SnSiGe2O8 in C2/c | GGA-PBE | unit cell volume: 478.7 Å³ | number of formula units Z: 4 | volume per atom: 9.973 Å³
B2 CoAl in Pm-3m | rSCAN | conventional cell volume: 22.59 Å³ | number of atoms in the cell: 2
Sc2Ba3P4 in Pnna | r2SCAN meta-GGA | unit cell volume (Z = 4): 1107 Å³
rock salt ZrC | GGA-PBEsol | volume of the unit cell: 101.5 Å³ | number of formula units Z: 4
ZnCdTe2 in P3m1 | PBEsol+D3 | unit cell volume: 119.6 Å³ | number of formula units Z: 1 | volume per atom: 29.90 Å³
ScIn2P2Bi in P-6m2 | PBE+D3(BJ) | unit cell volume: 176.8 Å³ | number of atoms in the cell: 6
TaV3O10 in P1 | PET-OMat-S+D3(BJ) (machine-learned potential) | conventional cell volume (Z = 1): 152.3 Å³
AlInGaN3 in Imm2 | GGA-PBEsol | unit-cell volume: 122.3 Å³ | number of formula units Z: 2
K4FrBr5 in Immm | HSE06 hybrid DFT | cell volume V (Z = 2): 809.1 Å³
Ti2FeS2Se2 in C2/m | GFN1-xTB (tight binding) (remark: doubtful: it relaxed to a cell whose proportions differ from the given one's by over 8%) | volume of the conventional unit cell (14 atoms): 225.7 Å³
Bi2Se2S in R3m | rev-vdW-DF2 | unit cell volume (hexagonal axes, Z = 3): 419.6 Å³ | volume per atom: 27.97 Å³
Y2C electride in R-3m | MACE-MPA-0 (machine-learned potential) | volume of the unit cell (hexagonal axes, 9 atoms): 210.0 Å³
Mn5GeO12 in Cmmm | r2SCAN meta-GGA | unit cell volume (Z = 2): 331.2 Å³
AlOsBa2O6 in Fm-3m | GGA-PBEsol (remark: not the ground state) | cell volume V: 486.6 Å³ | number of formula units Z: 4
Ga3AlPBi3 in Pmm2 | HSE06 hybrid DFT | unit cell volume (Z = 1): 229.6 Å³ | volume per atom: 28.70 Å³
NiPd2Fe8Mn in Pmm2 | GGA-PBEsol (remark: doubtful) | cell volume (Z = 1): 139.3 Å³
CdSrBa2Te4 in P2/m | GGA-PBEsol | volume of the unit cell (8 atoms): 293.0 Å³
Ir2Si3Te3 in R-3 | r2SCAN+rVV10 | unit-cell volume (hexagonal axes): 2064 Å³ | number of atoms in the cell: 96
SnAgHf4N2 in P-6m2 | r2SCAN+rVV10 | cell volume V: 129.1 Å³ | number of formula units Z: 1
Rh2Mo in P63/mmc | DFT-LDA | volume of the conventional unit cell: 84.46 Å³ | number of atoms in the cell: 6 | volume per atom: 14.08 Å³
Cd6SeTe5 in P-4m2 | WC | unit cell volume: 400.1 Å³ | number of atoms in the cell: 12
MgTlCl3 in P63/mmc | r2SCAN+rVV10 | unit cell volume (Z = 6): 733.2 Å³
C4H4O2 in P21 | r2SCAN+D3(BJ) (remark: doubtful: two programs disagree under rVV10) | cell volume (20 atoms): 195.2 Å³
AlY2N3 in C2/m | MACE-MPA-0 (machine-learned potential) | unit cell volume (24 atoms): 315.9 Å³